1. Au2Ag3In2 (C2/m), (100) surface, 9.6 Å film: r2SCAN+SOC work function 4.2 eV